At the r²SCAN level, orthorhombic TiCuKTe3 (C222_1) shows a magnetic moment of 0.00 μB per formula unit.
At the r²SCAN level, monoclinic Cr3Mn2S6 (C2/m) shows a magnetic moment of 19.74 μB per formula unit.
According to r²SCAN, hexagonal TiNaH4 (P-6) has a magnetic moment of 1.00 μB per formula unit.
At the GGA-PBEsol level, orthorhombic NiFe3P2 (Pmn2_1) shows a magnetic moment of 3.74 μB per formula unit.